* AgAsTeO6 (P312): r2SCAN meta-GGA unit cell volume 115.9 Å³, number of atoms in the cell 9
* Al1 Ga1 O3 (R-3, No. 148): DFT (PBE) cell volume (hexagonal axes, Z = 6) 282.8 Å³, volume per atom 9.425 Å³
* Cu1 Ga2 Ni1 Pd4 (P4/mmm, No. 123): DFT (PBEsol) volume of the conventional unit cell 106.9 Å³, number of atoms in the cell 8, volume per atom 13.36 Å³
* Nb5B6 (Cmmm): r2SCAN meta-GGA unit cell volume 237.8 Å³, number of atoms in the cell 22
* Pb2 S3 (C2/m, No. 12): optB86b-vdW unit cell volume (10 atoms) 273.1 Å³
* L12 AgCu3: optB88-vdW cell volume (4 atoms) 55.34 Å³
* Ca2 O20 Si8 Th1 (I422, No. 97): r2SCAN meta-GGA volume of the conventional unit cell 840.7 Å³, number of formula units Z 2, volume per atom 13.56 Å³
* Sb2 V3 (R-3m, No. 166): r2SCAN meta-GGA cell volume (hexagonal axes) 534.0 Å³, number of formula units Z 6
* S3 Te1 W2 (Imm2, No. 44): rev-vdW-DF2 unit cell volume 489.0 Å³, number of formula units Z 4, volume per atom 20.38 Å³
* Mn1 Ti1 V2 (Immm, No. 71): MACE-MPA-0 (machine-learned potential) volume of the unit cell 107.4 Å³, number of formula units Z 2
* Au1 Co1 Hf2 (P21/m, No. 11): r2SCAN meta-GGA unit cell volume (8 atoms) 142.3 Å³
* Sn2Pb2SSe2Te (Pmm2): r2SCAN meta-GGA cell volume 240.0 Å³, number of atoms in the cell 8